{"compound": "Ni2AlGa", "space_group": "P4/mmm", "method": "HSE12", "remark": "without LO-TO splitting", "top zone-centre optical mode [1/cm]": 312}
{"compound": "Al7N2P4As", "space_group": "R3m", "method": "DFT (PBEsol)", "remark": "without LO-TO splitting", "top zone-centre optical mode [1/cm]": 708}
{"compound": "CaCo2O6", "space_group": "P-31m", "system": "constrained to the CaIr2O6 lattice", "method": "DFT (PBEsol)", "remark": "without LO-TO splitting", "top zone-centre optical mode [1/cm]": 604}
{"compound": "SbTeS", "space_group": "C2/m", "system": "constrained to the BiTeS lattice", "method": "DFT (PBEsol)", "remark": "without LO-TO splitting", "top zone-centre optical mode [1/cm]": 257}